SrLa3Li2 in P4/mmm
functional: r2SCAN
volume of the conventional unit cell (6 atoms): 210.6 Å³

Al5P3BiSb in R3m, no. 160
functional: HISS
volume of the conventional unit cell (hexagonal axes, 30 atoms): 717.7 Å³